DFT results

Crystal & Symmetry & Functional & Remark & Net magnetic moment [μB per formula unit] \\
\hline
V$_4$GaAlN$_2$ & #187 & r2SCAN & - & 0.00 \\
Sr2ZrRuO6 & C2/m & WC & another spin order may be lower & 2.0 \\
CdFeOS & #160 & WC & another spin order may be lower & 3.68 \\
Na2CuMnI6 & R3 & r2SCAN+U+rVV10 & - & 4.0 \\
Cu3AsSe2S2 & C2 & r2SCAN & - & 0.00 \\
Li$_2$HfCoP$_2$ & #115 & AM05 & - & 0.49 \\
Li2PbZn3O6 & P31m & r2SCAN+rVV10 & - & 0.00 \\
Ni$_5$AuCo$_2$ & #139 & BEEF-vdW & another spin order may be lower & 6.66 \\
Fe$_3$Al$_2$Si$_3$O$_{12}$ & #230 & revPBE & - & 4.0 \\
Sr$_3$Rh$_2$O$_7$ & #139 & r2SCAN & the magnetic order is undecided & 2.19 \\
FePd & #221 & SCAN & not the ground state & 3.55 \\
Ra$_2$BeCl$_6$ & #225 & r2SCAN+rVV10 & - & 0.00 \\
Tl3UPu2Te6 & C2/m & r2SCAN+rVV10 & - & 0.00 \\
elpasolite Cs$_2$NaYF$_6$ & #225 & r2SCAN+rVV10 & - & 0.00 \\
Tl2AgSbSe3 & P213 & r2SCAN+rVV10 & - & 0.00 \\
Ga2AlN3 & Cmc21 & r2SCAN & - & 0.00 \\
BaPbUO$_6$ & #129 & r2SCAN & - & 0.00 \\
Ti$_2$Cd & #139 & r2SCAN & - & 0.00 \\
spinel CuGa$_2$O$_4$ & - & r2SCAN & another spin order may be lower & 1.00 \\
ScOF & #74 & r2SCAN & - & 0.00 \\
NiGa$_{12}$O$_{19}$ & #1 & r2SCAN & the magnetic order is undecided & 2.00 \\
BaCo$_2$O$_4$ & #46 & r2SCAN+U & - & 0.00 \\
KCl$_3$ & #58 & r2SCAN+rVV10 & - & 0.00 \\
petzite Ag₃AuTe₂ & - & r2SCAN & - & 0.00 \\